| Formula | Functional | Work per unit area to separate the interface into two free surfaces [J/m2] | Shortest interfacial contact distance [Å] | Contact potential difference Φ(Ba₃SnO) − Φ(PtCoO₂) [eV] |
|---|---|---|---|---|
| Ba₃SnO (111) on a PtCoO₂ (0001) substrate | r2SCAN+rVV10 | 4.11 | 2.24 | -5.33 |